1. Al$_{7}$Ni$_{5}$Pt$_{2}$ (P2/m, monoclinic): PBEsol+DMFT electronic specific heat coefficient 13.38 mJ/(mol K²)
2. Cr$_{2}$V$_{2}$NbTa (Imm2, orthorhombic), 1/1 SL: PBEsol+DMFT electronic specific heat coefficient 8.190 mJ/(mol K²)
3. ordered Ta$_{0.5}$Nb$_{0.5}$ (Fd-3m, cubic): PBEsol+DMFT electronic specific heat coefficient 3.355 mJ/(mol K²); vs observed: Ta0.5Nb0.5 (alloy, Im-3m): Sommerfeld coefficient 6.53 mJ/(mol K²)
4. CoRuO$_{3}$ (R-3, rhombohedral): PBEsol+DMFT electronic specific heat coefficient 22.770 mJ/(mol K²)
5. rock-salt TiC (Fm-3m), -0.5% uniaxial strain along [110]: PBEsol+DMFT electronic specific heat coefficient 0.686 mJ/(mol K²); vs observed: unstrained TiC (B1 (NaCl type), Fm-3m): Sommerfeld coefficient 0.51 mJ/(mol K²)
6. W$_{3}$VN$_{4}$ (Imm2, orthorhombic): PBEsol+DMFT electronic specific heat coefficient 11.808 mJ/(mol K²)
7. NbPSe (P4/nmm), on the lattice of UPSe: PBEsol+DMFT electronic specific heat coefficient 5.589 mJ/(mol K²)
8. Ti$_{2}$HfTe$_{6}$ (P-31c, trigonal): PBEsol+DMFT electronic specific heat coefficient 12.177 mJ/(mol K²)
9. 1T-VTe2 (P-3m1), -1.5% biaxial strain in the (0001) plane: PBEsol+DMFT electronic specific heat coefficient 15.120 mJ/(mol K²)
10. RhSrBaSi (R3m, rhombohedral): PBEsol+DMFT electronic specific heat coefficient 14.832 mJ/(mol K²)
11. (0001) Al$_{4}$Co$_{2}$Ir surface (R-3m, rhombohedral), 6.5 Å thick: PBEsol+DMFT electronic specific heat coefficient 11.522 mJ/(mol K²)
12. NiHf$_{8}$Ge$_{3}$ (P422, tetragonal): PBEsol+DMFT electronic specific heat coefficient 33.74 mJ/(mol K²)